r2SCAN+U+rVV10 run on orthorhombic FeInO2Cl2 (space group Pmm2, orthorhombic) finished: cell volume = 107.2 Å³, number of formula units Z = 1
DFT (r2SCAN) run on hexagonal EuPtBi (space group P63/mmc, hexagonal) finished: unit-cell volume (Z = 2) = 159.2 Å³, volume per atom = 26.54 Å³
hybrid DFT (HSE06) run on tetragonal Zr3RuZn2 (space group P4/mmm, tetragonal) finished: unit cell volume = 108.0 Å³, number of atoms in the cell = 6
PW91 run on rhombohedral Bi (space group R-3m, rhombohedral) finished: volume of the conventional unit cell (hexagonal axes) = 222.7 Å³, number of atoms in the cell = 6, volume per atom = 37.11 Å³